Simulation summary

Pd$_{6}$Ba$_{2}$BAs [R-3m] by r2SCAN → energy above hull 50 meV/atom, cohesive energy 4.39 eV/atom, states at Fermi level 0.46 per eV per atom, unenhanced Sommerfeld coefficient 10.9 mJ/(mol K²), density 8.49 g/cm³
La6IrPt5 [C2/m] by r2SCAN → energy above hull 38 meV/atom, cohesive energy 6.08 eV/atom, states at Fermi level 0.47 per eV per atom, unenhanced Sommerfeld coefficient 13.4 mJ/(mol K²), density 10.34 g/cm³, formation energy with spin-orbit coupling -1.094 eV/atom
Na5Nd4Ge4O16F [I-4] by r2SCAN, quasi-harmonic to first order, at constant pressure, with the electrons' part, if any → heat capacity at constant pressure at 300 K by r2SCAN 612 J/(mol K)
Ca4Mn3SbO12 [P-1] by r2SCAN+U → energy above hull 18 meV/atom, states at Fermi level 0.09 per eV per atom, unenhanced Sommerfeld coefficient 4.2 mJ/(mol K²), density 4.83 g/cm³, formation energy with spin-orbit coupling -2.532 eV/atom
BeGeSb$_{2}$ [I-42d] by r2SCAN+rVV10 → vibrational entropy (50 K) 16.4 J/(mol K), vibrational entropy (100 K) 45.6 J/(mol K), vibrational entropy (200 K) 91.6 J/(mol K), vibrational entropy (298 K) 124.8 J/(mol K), vibrational entropy (600 K) 189.6 J/(mol K), vibrational entropy (1000 K) 239.6 J/(mol K)
InBa$_{2}$SbAs [P2$_{1}$/m] by r2SCAN+rVV10 → energy above hull 93 meV/atom, cohesive energy 3.61 eV/atom, states at Fermi level 0.51 per eV per atom, unenhanced Sommerfeld coefficient 6.05 mJ/(mol K²), density 5.35 g/cm³, formation energy with spin-orbit coupling -1.025 eV/atom
MgNb2Ni9 [P4/mmm] by r2SCAN → energy above hull 15 meV/atom, cohesive energy 4.92 eV/atom, states at Fermi level 0.21 per eV per atom, unenhanced Sommerfeld coefficient 6.0 mJ/(mol K²), density 8.57 g/cm³
GaCoFe$_{2}$ [P4/mmm] by r2SCAN → energy above hull 53 meV/atom, cohesive energy 4.36 eV/atom, states at Fermi level 0.43 per eV per atom, unenhanced Sommerfeld coefficient 4.08 mJ/(mol K²), density 8.30 g/cm³
GaRh$_{3}$La$_{2}$ [R-3m] by r2SCAN → energy above hull 0.0 meV/atom, cohesive energy 5.37 eV/atom, states at Fermi level 0.38 per eV per atom, unenhanced Sommerfeld coefficient 5.40 mJ/(mol K²), density 9.53 g/cm³
TlPaO3 [Pm-3m] by r2SCAN, harmonic → vibrational entropy at 298 K by r2SCAN 167.0 J/(mol K), highest phonon at Γ without the LO shift by r2SCAN 408 cm⁻¹, most imaginary phonon (negative, or 0 if there is none) by r2SCAN 0 cm⁻¹, frequency of the lowest optical phonon at the zone's centre by r2SCAN (negative if imaginary) 52.2 cm⁻¹, mean phonon frequency by r2SCAN 216 cm⁻¹, zero-point energy by r2SCAN 40.1 meV per atom
ThSi2-type yttrium disilicide (YSi2) [I4$_{1}$/amd] by r2SCAN, harmonic, at constant volume → harmonic heat capacity at 298 K by r2SCAN 67.2 J/(mol K)
Co$_{4}$FeTi$_{5}$ [P4/mmm] by r2SCAN → energy above hull 3 meV/atom, cohesive energy 5.07 eV/atom, states at Fermi level 0.54 per eV per atom, unenhanced Sommerfeld coefficient 12.7 mJ/(mol K²), density 6.62 g/cm³